{"formula": "Ca2CrF8", "sg": "P-1", "xc": "r2SCAN+U", "volume of the conventional unit cell [Å³]": 142.6, "number of atoms in the cell": 11}
{"formula": "Fe2Pt2Al", "sg": "I4/mmm", "xc": "r2SCAN", "unit cell volume (Z = 2) [Å³]": 136.7}
{"formula": "t-hafnium oxide", "xc": "MACE-MPA-0+D3(BJ) (machine-learned potential)", "conventional cell volume (6 atoms) [Å³]": 66.14}
{"formula": "RbTlSe3", "sg": "Cmc2_1", "xc": "r2SCAN+rVV10", "unit cell volume (Z = 4) [Å³]": 621.0}
{"formula": "SrMg2CrN4", "sg": "Pmn21", "xc": "r2SCAN+rVV10", "cell volume V [Å³]": 216.3, "number of formula units Z": 2}
{"formula": "Mn2Fe2Pt4Ni5", "sg": "Cm", "xc": "r2SCAN", "unit cell volume (26 atoms) [Å³]": 336.1}
{"formula": "Sc5In6", "sg": "P4/mmm", "xc": "PBEsol", "volume of the unit cell (11 atoms) [Å³]": 244.0}
{"formula": "3C-gallium phosphide", "xc": "CHGNet 0.3.0 (machine-learned potential)", "unit cell volume (Z = 4) [Å³]": 166.6}
{"formula": "KBr2", "sg": "R-3m", "xc": "PBEsol", "unit cell volume (hexagonal axes, Z = 6) [Å³]": 789.9}
{"formula": "Mn6BeZnC2", "sg": "Fm-3m", "xc": "r2SCAN", "cell volume V [Å³]": 490.0, "number of formula units Z": 4}
{"formula": "YAlBN3", "sg": "P3m1", "xc": "LDA", "volume of the conventional unit cell (6 atoms) [Å³]": 64.88}
{"formula": "valentinite (antimony trioxide)", "xc": "HSE06+D3", "cell volume V [Å³]": 315.4, "number of formula units Z": 4, "volume per atom [Å³]": 15.77}